Cu₈Mg₃Sr (No. 160) by r²SCAN → cell volume V (hexagonal axes, Z = 3) 550.8 Å³